{"formula": "Sc3CoAs2", "sg": "Pnma", "xc": "r²SCAN", "number of electrons in occupied 4p states per As atom": 4.0, "occupied As 4p band center relative to the Fermi level [eV]": -3.97}
{"formula": "LaCrMoO6", "sg": "P-31c", "xc": "r2SCAN+U", "number of electrons in occupied 4d states per Mo atom": 3.2, "centre of gravity of the occupied Mo 4d states with respect to the top of the valence band [eV]": -5.33, "number of electrons in occupied 2p states per O atom": 4.8, "centre of gravity of the occupied O 2p states with respect to the top of the valence band [eV]": -3.33}